Computed values

Calculations on tetragonal Ti$_2$Fe$_2$RuIrGa$_2$ [No. 115] with r2SCAN yield a d ln μ/d ln V of the magnetic moment μ of 2.90 and a K of 208 GPa.
Calculations on Pt2GaCrO8 [Cmmm] with r2SCAN yield an elastic constant C$_{44}$ of 142 GPa, an elastic constant C$_{55}$ of 81.6 GPa and an elastic constant C$_{66}$ of 27.3 GPa.
With r2SCAN, we obtain for Sr$_2$ZnGe$_2$O$_7$ melilite (evaluated at temperature T = 300 K) a frequency below which phonons contribute 50% of κ$_L$ of 48 cm^-1 and a frequency below which phonons contribute 90% of κ$_L$ of 365 cm^-1.
With LDA, we obtain for rhombohedral CsTcCl$_6$ [No. 166] (remark: without LO-TO splitting) a highest optical phonon frequency at Γ of 381 cm^-1.
With r²SCAN+U, we obtain for Ca2NiIO6 [P21/c] an absolute value of the spin moment μ$_S$ at the Ni site (SOC included) of 1.60 Bohr magnetons and a net spin magnetic moment including spin–orbit interaction of 1.11 μB per formula unit.
With r2SCAN, we obtain for tetragonal CuIn$_5$ [No. 123] a distance between the nearest copper and indium atoms of 2.82 Å and a shortest In–In bond length of 3.14 Å.
With r2SCAN, we obtain for monoclinic AgHg$_2$InS$_4$ [No. 8] a density of 6.15 g/cm3, an energy above the lowest-energy combination of other phases of 36 meV per atom and a crystal binding energy relative to isolated atoms of 2.62 eV/atom.
With r²SCAN + SOC, we obtain for ErH3 [P-3c1] (remark: The undoped crystal's own electrons and holes change the coefficient by 10 μV/K or more up to 10¹⁹ per cm³ at 300 K, up to 10²⁰ at 600 K and up to 10²⁰ at 900 K, and the second set's often at heavier doping and lower temperature too. Those values hang on the gap, and on giving electrons and holes the same relaxation time. r2SCAN can close a real gap. In the DFT code and without spin-orbit coupling, HSE06 gives these bands a gap of 0.15 eV) a 300 K thermoelectric power (TEP) without doping of 6 μV/K, a 600 K thermoelectric power (TEP) without doping of 9 μV/K and a 900 K thermoelectric power (TEP) without doping of 10 μV/K.
Calculations on S$_\text{Al}$ in a-Al$_2$HfO$_5$ (site average) with HSE06 (remark: this method failed its lab check; a learned potential made the glass) yield a (+3/+1) CTL above the VBM of 2.28 eV and a (+3/+1) CTL below the CBM of 3.45 eV.
Calculations on Y2MgRh4Ga3 [P-4m2] with r2SCAN (remark: metallic, and in good metals electrons carry most of the heat) yield a K/G of 5.33, a longitudinal sound velocity of 4.51 km s⁻¹, a shear-wave speed c$_s$ of 1.75 km s⁻¹, an average acoustic velocity of 1.98 km s⁻¹, a characteristic Debye temperature Θ of 225 K and a minimum lattice thermal conductivity of 0.65 W m⁻¹ K⁻¹.
Measurements on AlSb (zincblende, F-43m) find a static permittivity of 11. Calculations on wurtzite AlSb with r²SCAN and r²SCAN+rVV10 yield a static ε$_r$ of 11.3.
With r2SCAN, we obtain for Pt2RhGe [Fmmm] an EFG V$_{zz}$ (Rh) of -3.70 ×10²¹ V/m², an EFG V$_{zz}$ (Ge) of -8.15 ×10²¹ V/m², an asymmetry parameter of the electric field gradient at Ge of 0.37, a magnitude of the Ge quadrupole coupling constant of 38.6 MHz and a highest zero-field quadrupole resonance frequency of the Ge nuclei of 6.36 MHz.